| Compound | Symmetry | Functional | Result |
|---|---|---|---|
| Sc4N3F3 | C2 | DFT (LDA) | unit cell volume (Z = 2) 244.3 Å³ |
| Zn2V2O7 | P-1 | DFT-r2SCAN | unit cell volume (Z = 2) 255.0 Å³; volume per atom 11.59 Å³ |
| MnFe5B3 | Amm2, #38 | DFT-r2SCAN | unit cell volume 169.9 Å³; number of formula units Z 2 |
| Y2PdGa6 | P-3m1, #164 | DFT-r2SCAN | cell volume V 166.0 Å³; number of formula units Z 1 |
| Cd3Be2STe4 | Cm, #8 | DFT-r2SCAN | conventional cell volume 552.5 Å³; number of atoms in the cell 20; volume per atom 27.63 Å³ |
| CsRb2PdF5 | P4/mbm | DFT-r2SCAN | volume of the conventional unit cell 364.9 Å³; number of atoms in the cell 18 |
| Zr3AsP2 | P63/mmc, #194 | DFT-r2SCAN | cell volume V 230.0 Å³; number of atoms in the cell 12; volume per atom 19.17 Å³ |
| K4ZnSb2 | R-3m, #166 | DFT-r2SCAN | unit cell volume (hexagonal axes, 21 atoms) 899.0 Å³ |
| Ti6IrBi | Pm-3 | DFT-r2SCAN | unit cell volume 135.5 Å³; number of formula units Z 1 |
| Al4As3Sb | Pmm2, #25 | GFN1-xTB (tight binding) | unit cell volume (8 atoms) 180.1 Å³; volume per atom 22.51 Å³ |
| Sc2TiZn3 | P4/mmm | DFT-r2SCAN | unit cell volume 103.9 Å³; number of atoms in the cell 6; volume per atom 17.32 Å³ |
| WNbS4 | P-6m2 | PBE+D3(BJ) | volume of the unit cell 108.0 Å³; number of formula units Z 1 |
| Cd4Br3Cl5 | Pm, #6 | r2SCAN+D3(BJ) | unit cell volume (12 atoms) 317.8 Å³ |
| CdMnGeO4 | P4122, #91 | r2SCAN+U+rVV10 | unit cell volume (28 atoms) 331.5 Å³ |
| PbSnO2Te | I4mm, #107 | DFT-PBEsol | cell volume 192.5 Å³; number of atoms in the cell 10 |
| TmNi3RuB4 | Pmn21, #31 | DFT-PBE | unit cell volume 185.9 Å³; number of formula units Z 2 |
| Ba2Sr3Ge3 | I4cm, #108 | DFT-r2SCAN | unit-cell volume 1123 Å³; number of atoms in the cell 32; volume per atom 35.09 Å³ |
| Au3Ru2Mo3O15 | P3, #143 | DFT-r2SCAN | volume of the conventional unit cell (Z = 1) 292.3 Å³ |
| ZrS | P-62m, #189 | MS0 | volume of the unit cell (Z = 3) 119.1 Å³ |
| Ca2FeNbO6 | Amm2, #38 | PET-OMat-S (machine-learned potential) | conventional cell volume (Z = 2) 256.4 Å³ |
| HfGe | Cmcm | DFT-r2SCAN | unit cell volume (Z = 4) 145.1 Å³ |
| SnPb5SiC | I-4, #82 | vdW-DF-cx | volume of the conventional unit cell 508.8 Å³; number of formula units Z 2 |
| KGeAs | P63mc, #186 | DFT-r2SCAN | unit cell volume 163.5 Å³; number of formula units Z 2 |
| wurtzite ZnTe | - | DFT-PBE | cell volume (4 atoms) 118.3 Å³ |
| Ag4CuPd5 | Amm2, #38 | EAM (force field) | conventional cell volume 306.4 Å³; number of atoms in the cell 20 |
| antifluorite Li2S | Fm-3m | DFT-r2SCAN | cell volume (Z = 4) 186.5 Å³ |
| MgSnN2 | Pna21, #33 | DFT-r2SCAN | conventional cell volume (Z = 4) 222.4 Å³ |
| YTaN2O | Pmc21, #26 | WC | volume of the conventional unit cell 124.5 Å³; number of atoms in the cell 10 |
| CClN | Pmmn, #59 | rVV10 | volume of the conventional unit cell (Z = 2) 113.7 Å³; volume per atom 18.95 Å³ |
| La2Sc | R32, #155 | PET-OMat-S (machine-learned potential) | cell volume V (hexagonal axes, Z = 6) 593.5 Å³ |
| Nb2Ru5Ir | Amm2, #38 | BEEF-vdW | cell volume V 239.2 Å³; number of atoms in the cell 16 |
| Sn9Si | I-4 | GAM | unit cell volume 733.4 Å³; number of formula units Z 2; volume per atom 36.67 Å³ |